At the r2SCAN+D3(BJ) level, HfSn2S4Se2 (Cm) (+1.2% biaxial strain in the (001) plane) shows a maximum first-shell bond length around sulfur of 2.701 Å and a relative change in the (001) interplanar spacing of -0.845 %.

At the r²SCAN level, Co3H (P63/mmc, no. 194) shows a calculated density of 8.74 g/cm^3, an E_coh of 4.08 eV atom⁻¹ and a density of states at the Fermi energy of 0.56 per eV per atom.

At the r²SCAN level, NaCeRhH6 (F-43m, no. 216) shows a real dielectric function ε_1(633 nm) of 2.0 and an imaginary part of the dielectric function at 633 nm of 2.8.

At the r²SCAN level, Y12ScIn3 (P4/mmm, no. 123) shows an E_form of -0.2 eV atom⁻¹.

According to r²SCAN, cubic bismuth stannate (-1% [110] uniaxial strain) has a photon energy at which the absorption coefficient reaches 10 μm⁻¹ of 4.015 eV, a power reflection coefficient at 589 nm of 17.15 %, a RI at 589 nm of 2.414, a k (589 nm) of 0.000, a RI at 193 nm of 2.114 and a k (193 nm) of 2.035.

At the r²SCAN level, BaB4S7 (Pmn21, no. 31) (for T = 600 K) shows a lattice thermal conductivity κ_L of 3.0 W/(m·K), a monoisotopic lattice thermal conductivity of 3.1 W/(m·K), a lattice thermal conductivity at a grain size of 100 nm of 2.2 W/(m·K), a phonon thermal diffusivity of 1.3 mm²/s, a constant-volume heat capacity of 2.27 MJ/(m³ K) and a heat-capacity-weighted anharmonic linewidth-to-frequency ratio in percent of 2.1.

At the r²SCAN level, Sc2HfO5 (Cmcm, no. 63) shows a static k value of 13.

According to HSE, a complex of an oxygen-site vacancy and an interstitial hydrogen atom (V_O–H_i) in wurtzite zinc oxide (remark: the atom fills the vacancy) has a metastable ε(2+/+) − E_v of 0.16 eV and a metastable E_c − ε(2+/+) of 2.37 eV.

According to r²SCAN, Mg3In2Bi (P4/mmm, no. 123) has a reflectivity at 450 nm of 80 %, a reflectivity at 550 nm of 77 %, a reflectivity at 633 nm of 73 % and a reflectivity at 650 nm of 74 %.

According to r²SCAN, Ti4CrCo10Ge5 (R-3m, no. 166) has a ρλ along the worst axis of 66.9 ×10⁻¹⁶ Ω m² and a transport spin polarization P_t of 100 %.

At the r²SCAN level, Yb2In3Ga (P3m1, no. 156) shows a L* of 85, a CIE 1976 a* coordinate of -3, a CIELAB b* (+ yellow, − blue) of 4 and a colour coordinate C* (CIELAB) of 5.

According to r²SCAN, CaCuGe3 (P2/m, no. 10) has a reflectivity at 450 nm of 54 %, a reflectivity at 550 nm of 55 %, a reflectivity at 633 nm of 54 % and a reflectivity at 650 nm of 54 %.